Calculated properties

Within DFT (PBEsol), orthorhombic Pt<sub>3</sub>Mo<sub>5</sub> (Cmmm) (remark: without LO-TO splitting) is found to have a highest phonon wavenumber at q = 0 (without LO–TO splitting) of 239 cm^-1.
119Sn Mössbauer spectroscopy of tetragonal BiSn<sub>4</sub>Au<sub>3</sub>Ba<sub>2</sub> (P-4m2) was studied in DFT (r2SCAN), where its average isomer shift relative to CaSnO<sub>3</sub> or SnO<sub>2</sub> equals 2.21 mm/s.
monoclinic SnHgCu<sub>2</sub>SeS<sub>3</sub> (Cm) was studied in hybrid DFT (HSE06), where its theoretical E<sub>g</sub> (direct) equals 0.62 eV and its theoretical E<sub>gap</sub> with SO coupling equals 0.61 eV.
triclinic Sr<sub>2</sub>BaSi<sub>3</sub>O<sub>9</sub> (P-1) (for T = 600 K) was studied in DFT (r2SCAN), where its frequency at which the normalised accumulated lattice thermal conductivity reaches 50% equals 50 cm^-1 and its frequency at which the normalised accumulated lattice thermal conductivity reaches 90% equals 362 cm^-1.
Within DFT (PBEsol), the (100) face of orthorhombic Ag<sub>2</sub>Au (Immm) (5.7 Å thick film) (remark: doubtful) is found to have an E<sub>vac</sub> − E<sub>F</sub> of 4.48 eV.
Within DFT (r2SCAN), orthorhombic Zn<sub>10</sub>LaSr (Pmmm) is found to have a La quadrupolar coupling constant C<sub>Q</sub> (absolute value) of 5.91 MHz and a maximum lanthanum nuclear quadrupole resonance (NQR) frequency of 1.23 MHz.
trigonal TlNaTeF<sub>6</sub> (P-31c) was studied in DFT (r2SCAN), where its electron effective mass equals 2.00 m_0.
Within hybrid DFT (HSE06), monoclinic Pt<sub>5</sub>PdTe<sub>12</sub> (C2/m) is found to have a theoretical energy gap of 0.00 eV.